Computed values

| compound | space group | method | onset of direct absorption at 1 per μm [eV] | theoretical onset above band gap [eV] | onset of direct absorption at 10 per μm [eV] | direct absorption at 589 nm [per μm] | efficiency of an ideal solar cell 0.5 μm thick by direct absorption [%] |
|---|---|---|---|---|---|---|---|
| rhombohedral In4Ra3O9 | R-3m | r2SCAN shifted to the HSE06 gap | 3.12 | 0.35 | 4.13 | 0.00 | 3.6 |